First-principles data

PbAl2S4 (space group Cccm) by r2SCAN -> volume of the conventional unit cell (28 atoms) 654.9 Å³
Gd1 H8 Ti3 (space group Pm-3m) by r2SCAN -> cell volume (12 atoms) 101.8 Å³
Sn2GeTe3 (space group Immm) by r2SCAN -> cell volume 364.6 Å³, number of formula units Z 2
Mo1 O6 Re1 (space group Fm-3m) by PBE -> volume of the unit cell (Z = 4) 437.1 Å³
CsGeBr2Cl (space group Cm) by PBE -> cell volume (10 atoms) 362.5 Å³
Al3 Mo13 (space group Amm2) by MACE-MPA-0 (machine-learned potential) -> unit cell volume (32 atoms) 498.2 Å³, volume per atom 15.57 Å³
Co1 Sb1 Zr2 (space group P21/m) by r2SCAN -> unit cell volume 159.7 Å³, number of atoms in the cell 8
Ca2Ni6P3 (space group P-62m) by r2SCAN -> unit-cell volume (Z = 1) 153.9 Å³
vacancy-ordered double perovskite Rb2SnCl6 by PBEsol -> volume of the unit cell (36 atoms) 1021 Å³
GeSe2 (space group I-42d) by PET-OMat-S (machine-learned potential) -> volume of the unit cell (Z = 4) 359.4 Å³, volume per atom 29.95 Å³
Co1 Ni1 P1 (space group F-43m) by r2SCAN -> unit cell volume (Z = 4) 137.5 Å³
Be1 F4 Mg1 (space group I41/a) by r2SCAN0 -> unit cell volume 211.7 Å³, number of atoms in the cell 24, volume per atom 8.820 Å³
Cr1 Mg1 O4 Si1 (space group Imma) by r2SCAN+rVV10 -> conventional cell volume (28 atoms) 275.5 Å³
Al7 Ca1 Gd7 O24 Si1 (space group P1) by r2SCAN -> volume of the conventional unit cell (40 atoms) 409.2 Å³
At1 Cu1 (space group F-43m) by LDA -> conventional cell volume (8 atoms) 233.9 Å³, volume per atom 29.24 Å³
C1 Ca1 N2 (space group R-3m) by r2SCAN -> conventional cell volume (hexagonal axes, Z = 3) 174.8 Å³
S1 Se1 Te4 Zn6 (space group P-4m2) by PET-OMAD-S (machine-learned potential) -> unit cell volume 305.6 Å³, number of atoms in the cell 12, volume per atom 25.47 Å³
fluorite-type RaF2 by r2SCAN -> unit-cell volume 261.0 Å³, number of formula units Z 4
chalcopyrite AgGaSe2 by HSE06 -> volume of the unit cell (16 atoms) 402.1 Å³
Ge3 Si1 (space group P3m1) by LDA -> volume of the unit cell 172.6 Å³, number of formula units Z 2
BaAgPb4 (space group Cmcm) by r2SCAN+rVV10 -> cell volume 727.2 Å³, number of formula units Z 4
wurtzite-stannite Cu2MgSiS4 by r2SCAN -> volume of the unit cell 298.7 Å³, number of formula units Z 2
C-type Dy2O3 by PBE+D3 -> conventional cell volume 1193 Å³, number of atoms in the cell 80
Ca2Al3Ga5 (space group C222) by PBEsol -> conventional cell volume 389.9 Å³, number of atoms in the cell 20